crystal & space group & method & volume of the unit cell (Z = 2) [Å³] \\
\hline
AlCOSc & P63mc, hexagonal & r²SCAN & 92.80 \\